Simulation summary

compound  symmetry  system  theory  HSE06 mean relative line width of the phonon modes at 300 K from the Peierls-Boltzmann equation [%]  off-diagonal fraction κ_OD/κ_L at 300 K from phonon Boltzmann transport at the HSE06 level [%]
NdCr(BO3)2  R-3  temperature: 300  Boltzmann equation in the hybrid HSE06  1.94  5.43